Calculated properties

A neutral vacancy on the Ag sublattice (V_Ag) in triclinic Ag₂Cr₂O₇ [P1̄, triclinic] (under Ag-rich conditions, 2i site with fractional coordinates 0.25, 0.65, 0.18) was studied in r2SCAN, where its unrelaxed formation energy equals 1.85 eV and its change of net moment equals 0.9 μB. Within r2SCAN, a neutral B vacancy in Al5O6(BO3) [Cmc21] (B-rich) is found to have a unrelaxed formation energy of 12.21 eV and a change of net moment of 1 μB. A neutral vacancy on the Te sublattice (V_Te) in WC-type ZrTe (Te-rich growth conditions) was studied in r2SCAN, where its unrelaxed formation energy equals 4.59 eV and its change of net moment equals 0.0 μB. A neutral Sb vacancy in BaSb2F12 [P-1] (Sb-rich) was studied in r²SCAN+rVV10, where its unrelaxed formation energy equals 19.28 eV and its change of net moment equals 1 μB. A neutral vacancy on the Ni sublattice (V_Ni) in orthorhombic ScNiAl₂ [Cmcm, orthorhombic] (Ni-rich growth conditions) was studied in r2SCAN, where its unrelaxed formation energy equals 2.41 eV and its change of net moment equals 0.0 μB. Within r2SCAN, a neutral Y vacancy in Y3Ir2Ge3 [Cmcm] (site 8f at 0 0.41 0.11, Y-rich) is found to have a unrelaxed formation energy of 4.25 eV and a change of net moment of 0.0 μB. A neutral O vacancy in Y3Ga5O12 [Ia-3d] (O-rich) was studied in r2SCAN, where its unrelaxed formation energy equals 5.62 eV and its change of net moment equals 0.0 μB. Within r²SCAN+rVV10, a neutral N vacancy in TaPNCl7 [P21/c] (N-rich) is found to have a unrelaxed formation energy of 2.87 eV and a change of net moment of 1 μB. Within r²SCAN+rVV10, a neutral vacancy on the H sublattice (V_H) in tetragonal La₂Nd₂H [P4/mmm, tetragonal] (H-rich growth conditions) is found to have a unrelaxed formation energy of 1.26 eV. Within r²SCAN+rVV10, a neutral vacancy on the Zr sublattice (V_Zr) in monoclinic ZrTe₃ [P2₁/m, monoclinic] (Zr-rich growth conditions) is found to have a unrelaxed formation energy of 5.47 eV and a change of net moment of 0.0 μB. A neutral vacancy on the O sublattice (V_O) in monoclinic YNbO₄ (Wyckoff site 8f, x = 0.25, y = 0.47, z = 0.2, O-rich chemical potential) was studied in r2SCAN, where its unrelaxed formation energy equals 6.24 eV and its change of net moment equals 0.0 μB. Within r²SCAN+rVV10, a neutral Te vacancy in Tm2Te3 [Fddd] (site 16e at 0.38 0.12 0.12, Te-rich) is found to have a unrelaxed formation energy of 4.16 eV. A neutral Si vacancy in ZrMnSi2 [Pbam] (site 4h at 0.04 0.62 0.5, Si-rich) was studied in r2SCAN, where its unrelaxed formation energy equals 2.20 eV and its change of net moment equals 0.0 μB. Within r²SCAN+rVV10, a neutral vacancy on the Nb sublattice (V_Nb) in monoclinic Nb₂Te₃ [C2/m, monoclinic] (under Nb-rich conditions, 4i site with fractional coordinates 0.17, 0, 0.38) is found to have a unrelaxed formation energy of 1.87 eV and a change of net moment of 0.0 μB. A neutral vacancy on the Al sublattice (V_Al) in L21 Co₂MnAl (Al-rich growth conditions) was studied in r2SCAN (remark: ends as Co on Al's site beside a vacancy of Co), where its unrelaxed formation energy equals 4.99 eV and its change of net moment equals 6.2 μB. Within r2SCAN, a neutral Ga vacancy in CoGa3 [P42/mnm] (site 4c at 0 0.5 0, Ga-rich) is found to have a unrelaxed formation energy of 1.40 eV and a change of net moment of 0.0 μB. Within r2SCAN, a neutral Co vacancy in MgCo6P4 [P-6m2] (site 3j at 0.54 0.46 0, Co-rich) is found to have a unrelaxed formation energy of 1.24 eV and a change of net moment of -2.6 μB. A neutral vacancy on the Ga sublattice (V_Ga) in Ti₂GaN MAX phase (Ga-rich growth conditions) was studied in r2SCAN, where its unrelaxed formation energy equals 2.86 eV. Within r2SCAN, a neutral vacancy on the Co sublattice (V_Co) in cubic ScCo [Pm3̄m, cubic] (Co-rich growth conditions) is found to have a unrelaxed formation energy of 1.42 eV and a change of net moment of 1.9 μB. A neutral vacancy on the Ti sublattice (V_Ti) in tetragonal Ti₅Se₄ [I4/m, tetragonal] (Wyck. 8h, x/a = 0.31, y/b = 0.38, z/c = 0, Ti-rich chemical potentials) was studied in r2SCAN, where its unrelaxed formation energy equals 1.29 eV and its change of net moment equals 2.1 μB. A neutral vacancy on the Cu sublattice (V_Cu) in monoclinic Cu₂In₂Te₃S [C2, monoclinic] (Cu-rich growth conditions) was studied in r²SCAN+rVV10, where its unrelaxed formation energy equals 0.41 eV. A neutral La vacancy in LaRuSn3 [Pm-3n] (site 2a at 0 0 0, La-rich) was studied in r2SCAN, where its unrelaxed formation energy equals 1.93 eV and its change of net moment equals 0.0 μB. Within r2SCAN, a neutral vacancy on the O sublattice (V_O) in orthorhombic Sb₂O₃ [Pccn, orthorhombic] (4c position, (x, y, z) = (0.25, 0.25, 0.52), oxygen-rich environment) is found to have a unrelaxed formation energy of 4.20 eV and a change of net moment of 0.0 μB. Within r2SCAN, a neutral vacancy on the Cu sublattice (V_Cu) in tetragonal Gd₂CuO₄ [I4/mmm, tetragonal] (Cu-rich growth conditions) is found to have a unrelaxed formation energy of 2.84 eV. Within r2SCAN, a neutral vacancy on the In sublattice (V_In) in orthorhombic Sc₅Rh₂In₄ [Pbam, orthorhombic] (Wyck. 4h, x/a = 0.2, y/b = 0.57, z/c = 0.5, In-rich chemical potentials) is found to have a unrelaxed formation energy of 2.45 eV.